A Ta-for-W substitution (Ta_W) in tungstenite (tungsten disulfide) in P6_3/mmc, no. 194 was studied in a hydrogen-like model (on r²SCAN+rVV10's band mass) (remark: a hydrogen-like estimate), where its acceptor CTL w.r.t. VBM equals 0.09 eV and its deepest defect transition level, from the nearer of the VBM and CBM equals 0.09 eV.